At the r2SCAN+rVV10 level, C₁₂H₂₄MnN₁₀O₁₀ (P-1, No. 2) shows an elastic constant C44 of 13.9 GPa, an elastic constant C55 of 8.2 GPa, an elastic constant C66 of 16.9 GPa, an elastic constant C14 of -1.2 GPa, an elastic constant C15 of 1.1 GPa and an elastic constant C16 of -4.3 GPa.

At the r2SCAN meta-GGA level, chalcopyrite In₀.₅Ga₀.₅P shows an explicit (electron-phonon) part of the temperature derivative of the energy gap at 300 K of -0.30 meV/K, an explicit (electron-phonon) part of the zero-point shift of Eg of -55 meV and an electron-phonon renormalization of the band gap at 300 K (fixed lattice) of -117 meV.

At the r2SCAN meta-GGA level, Rh₆PtZn (C2/m, No. 12) shows a lightness in the CIE L*a*b* color space of 91, a color coordinate a* of 0.00, a CIE b* of 3 and a chroma C* of 3.

According to r2SCAN meta-GGA, La2IrZnIn (P21/m) has a ΔEf of -0.6 eV atom⁻¹.

According to r2SCAN meta-GGA, Ni₅AlP (P4/mmm, No. 123) has a hyperbolic spectral bandwidth Δ(ħω) of 0.00 eV and a mean imaginary part of the interband dielectric function from 800 to 2500 nm of 50.

According to r2SCAN meta-GGA, BaCaSn₂O₆ (Pmn2₁, No. 31) has a shear modulus of elasticity of 85.4 GPa, an elastic modulus of 217 GPa, a ν of 0.27, a D_calc of 6.35 g/cm³, a bulk modulus −V(∂P/∂V) of 157 GPa and a universal anisotropic index of 0.02.

At the r2SCAN+U level, Zn2CoWO6 (R3) shows a modulus of the Co atomic spin moment with SO coupling of 2.59 μ_B.

At the r2SCAN meta-GGA level, the Si(110)/Re interface shows an interfacial energy of 0.939 J m-2.

At the r2SCAN+U level, Rb₂PuO₂Br₄ (C2/m, No. 12) shows a number of 4p electrons per rubidium atom in filled states of 6.0, a centre of gravity of the occupied Rb 4p states with respect to the top of the valence band of -9.11 eV, a number of 6d electrons per plutonium atom in filled states of 1.7, a centre of gravity of the occupied Pu 6d states with respect to the top of the valence band of -3.09 eV, a number of 5f electrons per plutonium atom in filled states of 4.9 and a centre of gravity of the occupied Pu 5f states with respect to the top of the valence band of -2.30 eV.

According to r2SCAN+U+rVV10, Rb₂NaTiCl₆ (C2/m, No. 12) has a m*_DOS (electrons) of 7.8 m0, a conduction-band effective DOS at 300 K of 5.5e+20 cm⁻³, an energy separation to the next conduction band of the same spin of 0.02 eV, a density of states effective mass of holes of 17 m0, an effective valence band density of states (300 K) of 1.8e+21 cm⁻³ and a VB1–VB2 splitting in the spin channel of the VBM of 1.57 eV.

According to r2SCAN meta-GGA, the (111) surface of Heusler Co2NbAl (Fm-3m) (ending in Nb over Co) has an E_vac − EF of 3.0 eV.

At the r2SCAN meta-GGA level, GeSi7C8 (P-4m2) (temperature: 300, carriers: electrons, doping: 19) shows a relative permittivity εr (static, AMSET input) of 9.9, an effective polar phonon energy of 116 meV and a longitudinal elastic constant supplied to AMSET of 486 GPa.

According to r2SCAN meta-GGA, Ti₄CN (P2₁/c, No. 14) has a Vzz at the C nucleus of 0.67 ×10²¹ V/m², an EFG asymmetry parameter η at the C site of 0.18, a Vzz at the N nucleus of -0.49 ×10²¹ V/m², an EFG asymmetry parameter η at the N site of 0.24, a magnitude of e²qQ/h at the N site of 0.243 MHz and a highest N NQR frequency of 0.196 MHz.

At the r2SCAN meta-GGA level, Zr₃AgC (Cmcm, No. 63) shows a number of 4d electrons per zirconium atom in filled states of 3.0, a mean energy of the filled zirconium 4d states measured from the Fermi level of -1.92 eV, a number of 4d electrons per silver atom in filled states of 9.7, a mean energy of the filled silver 4d states measured from the Fermi level of -5.39 eV, a number of 2p electrons per carbon atom in filled states of 3.3 and a mean energy of the filled carbon 2p states measured from the Fermi level of -3.10 eV.

At the r2SCAN meta-GGA level, Li9Mg3(PO4)4F3 (P63) shows a ΔEf of -2.8 eV atom⁻¹.

According to r2SCAN meta-GGA, Gd₅O₄(TeO₃)₂Cl₃ (C2/m, No. 12) has a modulus of the Gd atomic spin moment with SO coupling of 6.82 μ_B.

According to GGA-PBEsol, NaIBr6 (R-3) (remark: doubtful) has a min. optical phonon freq. at Γ (imag. as negative) of 34.72 1/cm.

At the revPBE+D3 level, orthorhombic zinc silicon nitride (Pna2₁, No. 33) shows a mean atomic volume of 10 Å^3/atom.

According to r2SCAN+rVV10, CdAl3Sb5 (P1) has a D_calc of 5.49 g/cm³, a decomposition energy (negative if stable) of 162 meV/atom, a cohesive energy (E_coh) of 2.96 eV atom⁻¹ and a Fermi-level density of states of 0.11 per eV per atom.

According to r2SCAN+rVV10, Sr₈PdBi₅ (I-4, No. 82) has a ΔEf of -1.0 eV atom⁻¹.

According to r2SCAN+U, FeCrO₃ (R3c, No. 161) has a net magnetization of 0.0 Bohr magnetons per atom.

According to r2SCAN+rVV10, glassy Zn₀.₇₉In₀.₁₃Mg₀.₀₈Ox (remark: a learned potential made the glass) has a material density of 5.59 g/cm³.

According to r2SCAN meta-GGA, Y11Ni4Ge6 (C2/m) has a shortest Ni–Ni distance of 2.34 Å, a shortest Ni–Ge bond length of 2.45 Å, a shortest Y–Ni bond length of 2.75 Å and a shortest Y–Ge bond length of 2.95 Å.

According to r2SCAN+DMFT at 600 K with a fixed double counting, FeCo (Fd-3m) has a magnetic-ion share of the DMFT DOS at the gap edge where that share is smaller (0 if gapless or if a wide band sets the gap) of 0.00 % and a DMFT lasting moment m averaged over the Fe sites of 1.96 μ_B.